Computed values

When TiCoSi (titanium cobalt silicide) (No. 189) is calculated with r2SCAN, the magnetization M is 0.00 μB per atom.